Calculated properties

crystal  symmetry  method  result
inverse perovskite Ba3PbO  Pm-3m  r2SCAN  cell volume V (5 atoms) 168.5 Å³
rhombohedral CsLuZn<sub>3</sub>Se<sub>5</sub>  R3m  r²SCAN+rVV10  volume of the conventional unit cell (hexagonal axes, Z = 3) 770.1 Å³; volume per atom 25.67 Å³
monoclinic Cs<sub>2</sub>Pu<sub>2</sub>HfSe<sub>6</sub>  C2/m  r²SCAN+rVV10  cell volume V (22 atoms) 749.5 Å³
orthorhombic MoRu<sub>2</sub>  Cmcm  r2SCAN  unit cell volume (12 atoms) 170.2 Å³